{"formula": "NaNbSe2", "sg": "P63/mmc", "xc": "DFT (PBEsol)", "entropy at 298.15 K [J/(mol K)]": 123.76}
{"formula": "hexagonal AgSrP", "sg": "#187", "xc": "DFT (PBEsol)", "entropy at 298.15 K [J/(mol K)]": 113.31}
{"formula": "rhombohedral ordered Ba0.5Ca0.5S", "sg": "#166", "xc": "PET-OMAD-S (machine-learned potential)", "entropy at 298.15 K [J/(mol K)]": 68.76}
{"formula": "2H-SiC", "sg": "P63mc", "case": "started as wurtzite", "experiment": "SiC (α, P63mc): standard entropy 16.6 J/(mol K) (298 K)", "xc": "DFT (PBEsol)", "entropy at 298.15 K [J/(mol K)]": 17.292}